DFT results

half-Heusler LiInSn; GGA-PBE; magnetic moment per formula unit: 0.00 μB
NH4FeF3 in P-4m2; r²SCAN+rVV10; magnetic moment per formula unit: 0.00 μB
Ti2Co intermetallic in I4/mmm; BEEF-vdW; magnetic moment per formula unit: 0.28 μB
Fe2Pt3Al in P4/mmm; r²SCAN (remark: the magnetic order is undecided); magnetic moment per formula unit: 0.00 μB
VRu2B in I-4; r²SCAN; magnetic moment per formula unit: 0.00 μB
GaCrO3 (gallium chromium oxide) in R3c; r²SCAN+U+rVV10; magnetic moment per formula unit: 3.0 μB
1T-manganese diselenide; LAK; magnetic moment per formula unit: 3.02 μB
ZnGa2GeN4 in P-42m; r²SCAN; magnetic moment per formula unit: 0.00 μB
Co2RhPt intermetallic in P3m1; GGA-PBE (remark: another spin order may be lower); magnetic moment per formula unit: 4.24 μB
NaSi3As3 in P63/m; r²SCAN+rVV10; magnetic moment per formula unit: 0.00 μB
LaMnGa4 intermetallic in Cmcm; r²SCAN; magnetic moment per formula unit: 0.00 μB
FrRuF6 in R-3m; r²SCAN; magnetic moment per formula unit: 0.00 μB